[r2SCAN with HSE06 band edges] SiP2O7 (P63/m), V on Si's site: zero phonon line (electron capture at charge 0) = 4.20 eV, relaxation energy (electron capture at charge 0) = 0.97 eV, mean phonon energy (electron capture at charge 0) = 121 meV, lower bound on the Huang Rhys factor (electron capture at charge 0) = 8.0, classical barrier to nonradiative capture (electron capture at charge 0) = 2.70 eV, emission peak if radiative (electron capture at charge 0) = 3.23 eV
[r2SCAN+rVV10] zirconia(100) (P42/nmc) grown on aluminum nitride (11-20) (P63mc): work of separation = 2.07 J/m², shortest distance across = 1.79 Å, interface dipole = -1.70 eV